* Er2TbTl3Te6 [C2/m]: r²SCAN+rVV10 shifted to the HSE06 gap refractive index extrapolated to infinite wavelength 3.01, high-frequency dielectric constant 9.06, index of refraction n for 589 nm light 3.50, optical anisotropy Δn in the long-wavelength limit 0.079, birefringence at 589 nm 0.078, direct absorption edge (α = 1 μm⁻¹) 2.38 eV
* C7H20ClO2PSi2 [P-1]: r²SCAN+rVV10 shifted to the HSE06 gap refractive index extrapolated to infinite wavelength 1.61, high-frequency dielectric constant 2.60, index of refraction n for 589 nm light 1.63, optical anisotropy Δn in the long-wavelength limit 0.049, birefringence at 589 nm 0.053, Abbe number Vd 54
* CaMn6SiO12 [I41/acd]: r²SCAN+U shifted to the HSE06 gap refractive index extrapolated to infinite wavelength 2.23, high-frequency dielectric constant 4.96, index of refraction n for 589 nm light 2.41, optical anisotropy Δn in the long-wavelength limit 0.034, birefringence at 589 nm 0.031, direct absorption edge (α = 1 μm⁻¹) 2.39 eV
* CsCu2Br3 [Cmcm]: r²SCAN+rVV10 shifted to the HSE06 gap refractive index extrapolated to infinite wavelength 1.91, high-frequency dielectric constant 3.64, index of refraction n for 589 nm light 1.96, optical anisotropy Δn in the long-wavelength limit 0.014, birefringence at 589 nm 0.011, Abbe number Vd 25
* Fe2MnKBr8 [P1]: r²SCAN+U+rVV10 shifted to the HSE06 gap refractive index extrapolated to infinite wavelength 1.94, high-frequency dielectric constant 3.78, index of refraction n for 589 nm light 2.12, optical anisotropy Δn in the long-wavelength limit 0.034, birefringence at 589 nm 0.134, direct absorption edge (α = 1 μm⁻¹) 1.72 eV
* Ca3CoC3N3 [P63/m]: r²SCAN shifted to the HSE06 gap refractive index extrapolated to infinite wavelength 2.61, high-frequency dielectric constant 6.81, index of refraction n for 589 nm light 3.28, optical anisotropy Δn in the long-wavelength limit 0.631, birefringence at 589 nm 1.125, direct absorption edge (α = 1 μm⁻¹) 2.15 eV
* PuCa2Na3O6 [C2/m]: r²SCAN shifted to the HSE06 gap refractive index extrapolated to infinite wavelength 1.82, high-frequency dielectric constant 3.32, index of refraction n for 589 nm light 1.86, optical anisotropy Δn in the long-wavelength limit 0.076, birefringence at 589 nm 0.083, Abbe number Vd 33
* GdO4I [Pca21]: r²SCAN+rVV10 shifted to the HSE06 gap refractive index extrapolated to infinite wavelength 2.10, high-frequency dielectric constant 4.40, index of refraction n for 589 nm light 2.15, optical anisotropy Δn in the long-wavelength limit 0.053, birefringence at 589 nm 0.061, Abbe number Vd 28
* ZrLaBaN3 [P21/m]: r²SCAN shifted to the HSE06 gap refractive index extrapolated to infinite wavelength 2.74, high-frequency dielectric constant 7.53, index of refraction n for 589 nm light 3.16, optical anisotropy Δn in the long-wavelength limit 0.074, birefringence at 589 nm 0.244, direct absorption edge (α = 1 μm⁻¹) 1.94 eV
* ScMgCu3Se4 [P-43m]: r²SCAN shifted to the HSE06 gap refractive index extrapolated to infinite wavelength 2.50, high-frequency dielectric constant 6.27, index of refraction n for 589 nm light 2.73, direct absorption edge (α = 1 μm⁻¹) 2.44 eV, calculated absorption onset relative to the band gap 0.02 eV, direct absorption edge (α = 10 μm⁻¹) 3.46 eV
* CsAcS2O8 [P21/m]: r²SCAN shifted to the HSE06 gap refractive index extrapolated to infinite wavelength 1.62, high-frequency dielectric constant 2.64, index of refraction n for 589 nm light 1.64, optical anisotropy Δn in the long-wavelength limit 0.015, birefringence at 589 nm 0.016, Abbe number Vd 76
* C7H12AgNO3S [C2]: r²SCAN+rVV10 shifted to the HSE06 gap refractive index extrapolated to infinite wavelength 1.68, high-frequency dielectric constant 2.82, index of refraction n for 589 nm light 1.70, optical anisotropy Δn in the long-wavelength limit 0.056, birefringence at 589 nm 0.060, Abbe number Vd 39
* MoCa3O6 [P21/c]: r²SCAN shifted to the HSE06 gap refractive index extrapolated to infinite wavelength 2.13, high-frequency dielectric constant 4.53, index of refraction n for 589 nm light 2.21, optical anisotropy Δn in the long-wavelength limit 0.036, birefringence at 589 nm 0.044, Abbe number Vd 17
* Cu2La2O5 [P-1]: r²SCAN shifted to the HSE06 gap refractive index extrapolated to infinite wavelength 2.31, high-frequency dielectric constant 5.34, index of refraction n for 589 nm light 2.50, optical anisotropy Δn in the long-wavelength limit 0.204, birefringence at 589 nm 0.346, direct absorption edge (α = 1 μm⁻¹) 2.71 eV
* RuAgF7 [P21/c]: r²SCAN shifted to the HSE06 gap refractive index extrapolated to infinite wavelength 1.96, high-frequency dielectric constant 3.83, index of refraction n for 589 nm light 2.19, optical anisotropy Δn in the long-wavelength limit 0.431, birefringence at 589 nm 0.786, direct absorption edge (α = 1 μm⁻¹) 2.68 eV
* Na2TiCl6 [R-3]: r²SCAN+rVV10 shifted to the HSE06 gap refractive index extrapolated to infinite wavelength 1.89, high-frequency dielectric constant 3.58, index of refraction n for 589 nm light 1.98, optical anisotropy Δn in the long-wavelength limit 0.003, birefringence at 589 nm 0.015, Abbe number Vd 12
* Mg2AuGaSe4 [I-42m]: r²SCAN+rVV10 shifted to the HSE06 gap refractive index extrapolated to infinite wavelength 2.50, high-frequency dielectric constant 6.23, index of refraction n for 589 nm light 2.82, optical anisotropy Δn in the long-wavelength limit 0.103, birefringence at 589 nm 0.189, direct absorption edge (α = 1 μm⁻¹) 2.00 eV
* MnHgPoO6 [P312]: r²SCAN shifted to the HSE06 gap refractive index extrapolated to infinite wavelength 2.55, high-frequency dielectric constant 6.48, index of refraction n for 589 nm light 2.87, optical anisotropy Δn in the long-wavelength limit 0.222, birefringence at 589 nm 0.304, direct absorption edge (α = 1 μm⁻¹) 2.26 eV
* LaKTeS [R3m]: r²SCAN+rVV10 shifted to the HSE06 gap refractive index extrapolated to infinite wavelength 2.33, high-frequency dielectric constant 5.43, index of refraction n for 589 nm light 2.54, optical anisotropy Δn in the long-wavelength limit 0.131, birefringence at 589 nm 0.215, direct absorption edge (α = 1 μm⁻¹) 2.89 eV
* MoWSe2S2 [P-3m1]: r²SCAN+rVV10 shifted to the HSE06 gap refractive index extrapolated to infinite wavelength 3.48, high-frequency dielectric constant 12.1, index of refraction n for 589 nm light 4.48, optical anisotropy Δn in the long-wavelength limit 0.739, birefringence at 589 nm 1.755, direct absorption edge (α = 1 μm⁻¹) 1.97 eV
* Al2Cr4Se9 [P-3c1]: r²SCAN shifted to the HSE06 gap refractive index extrapolated to infinite wavelength 3.44, high-frequency dielectric constant 11.8, index of refraction n for 589 nm light 3.97, optical anisotropy Δn in the long-wavelength limit 0.094, birefringence at 589 nm 0.319, direct absorption edge (α = 1 μm⁻¹) 1.31 eV
* PuFr2Br6 [P-3m1]: r²SCAN+rVV10 shifted to the HSE06 gap refractive index extrapolated to infinite wavelength 1.91, high-frequency dielectric constant 3.65, index of refraction n for 589 nm light 2.04, optical anisotropy Δn in the long-wavelength limit 0.010, birefringence at 589 nm 0.093, direct absorption edge (α = 1 μm⁻¹) 2.19 eV
* Nd2(C3H2O6)3·6H2O [R32]: r²SCAN+rVV10 shifted to the HSE06 gap refractive index extrapolated to infinite wavelength 1.54, high-frequency dielectric constant 2.39, index of refraction n for 589 nm light 1.56, optical anisotropy Δn in the long-wavelength limit 0.038, birefringence at 589 nm 0.039, Abbe number Vd 60
* Tl3BS4 [C2]: r²SCAN shifted to the HSE06 gap+SOC refractive index extrapolated to infinite wavelength 2.92, high-frequency dielectric constant 8.54, index of refraction n for 589 nm light 3.79, optical anisotropy Δn in the long-wavelength limit 0.366, birefringence at 589 nm 0.350, direct absorption edge (α = 1 μm⁻¹) 2.02 eV